DFT results

Calculations on orthorhombic Ta3Rh5 (Amm2) with PET-MAD-S 1.6 (machine-learned potential) (remark: without LO-TO splitting) yield a highest-frequency Γ mode without LO–TO splitting of 221 1/cm.

With r²SCAN, we obtain for tetragonal Ag2ScInS4 (I-4) (+1.2% shear strain between [001] and [100]) (remark: without LO-TO splitting) a highest-frequency Γ mode without LO–TO splitting of 349 1/cm.

Calculations on monoclinic Hg2As3Br (C2/c) with r2SCAN+rVV10 (remark: without LO-TO splitting) yield a highest-frequency Γ mode without LO–TO splitting of 263 1/cm.

Calculations on tetragonal LaTiO (P4/nmm) with MACE-MPA-0 (machine-learned potential) (remark: without LO-TO splitting) yield a highest-frequency Γ mode without LO–TO splitting of 273 1/cm.

With r²SCAN, we obtain for Sr3Fe2O5 (Immm) (at 6 GPa) (remark: without LO-TO splitting) a highest-frequency Γ mode without LO–TO splitting of 562 1/cm.

Calculations on hexagonal Mg2PtZn (P63/mmc) with HSE (remark: without LO-TO splitting) yield a highest-frequency Γ mode without LO–TO splitting of 317 1/cm.

With PBEsol+U, we obtain for eskolaite (chromic oxide) (remark: without LO-TO splitting) a highest-frequency Γ mode without LO–TO splitting of 658 1/cm.

With PET-OMAD-S (machine-learned potential), we obtain for rhombohedral Sc5Al2N7 (R-3m) (remark: without LO-TO splitting) a highest-frequency Γ mode without LO–TO splitting of 699 1/cm.